DFT results

## silver(I) selenide [#14]
r2SCAN meta-GGA results
conventional cell volume: 244.4 Å³
number of atoms in the cell: 12

## HgZnSeTe [R3m]
DFT (PBEsol) results
conventional cell volume (hexagonal axes): 339.0 Å³
number of formula units Z: 3
volume per atom: 28.25 Å³

## ZrV₄W [#216]
DFT-LDA results
conventional cell volume (24 atoms): 347.1 Å³

## ordered BaIn₂Ga₁.₅Al₀.₅ [#115]
r2SCAN meta-GGA results
conventional cell volume (10 atoms): 263.3 Å³